According to r2SCAN+rVV10, orthorhombic RbPbCl3 (rubidium lead trichloride) (Pnma) has a cell volume V of 588.4 Å³ and a number of formula units Z of 4.
At the rev-vdW-DF2 level, monoclinic TiW (P2_1/m) shows a cell volume V (4 atoms) of 64.12 Å³.